DFT results

compound, space group, theory, result
LiPr2(CN2)2F3, C2/c, r2SCAN, rigidity modulus 42.1 GPa; tensile modulus 111 GPa; transverse contraction ratio 0.32; D_calc 4.78 g/cm³; bulk modulus B 97.7 GPa; elastic anisotropy index Aᵁ 0.69
ZnV3O8, Iba2, r²SCAN+U, rigidity modulus 46 GPa; tensile modulus 122 GPa
AlGeTe3, "P-31m, #162", r²SCAN+rVV10, rigidity modulus 17 GPa; tensile modulus 42 GPa
MgNiRh2C, P4/mmm, r2SCAN, rigidity modulus 97.2 GPa; tensile modulus 253 GPa; transverse contraction ratio 0.30; D_calc 8.11 g/cm³; bulk modulus B 209 GPa; elastic anisotropy index Aᵁ 0.30